HSE06+D3(BJ) predicts that C2F6S2Se6Zn (space group #148) (at 2 GPa) has a computed smallest direct gap of 0.830 eV. r2SCAN meta-GGA gives KAm(SO4)2 (space group P-1) a size of the spin moment per americium atom with spin-orbit interaction included of 5.34 μ_B and a net spin magnetisation including spin-orbit coupling of 5.83 μB per formula unit. r2SCAN+D4 gives CuF6GaK2 (space group #12) a min. optical phonon freq. at Γ (imag. as negative) of -50.54 cm⁻¹, a direction-averaged optical dielectric constant of 2.015 and a mean long-wavelength refractive index of 1.420. r2SCAN+rVV10 gives Li4I2BrCl (space group Pmn21) an E_above_hull of 19 meV/atom, a cohesive energy of 3.15 eV/atom, a crystal density of 3.07 g/cc and a formation enthalpy with spin-orbit coupling of -1.620 eV/atom. r2SCAN+U+rVV10 predicts that GeMgO6Te (space group #102) has a total magnetic moment per atom of 0.00 μB per atom. AM05 gives In5As3S3 (space group Pmm2) a computed smallest direct gap of 0.253 eV. HSE06 hybrid DFT gives NaMnGe2Cl8 (space group P-1) a computed band gap of 1.21 eV. r2SCAN meta-GGA gives AuGeMg (space group #216) a modulus of rigidity (G) of 27.2 GPa, a modulus of elasticity of 73.6 GPa, a Poisson's ratio ν of 0.35, a crystal density of 8.22 g/cc, a bulk modulus (K) of 83.1 GPa and an A^U of 0.41.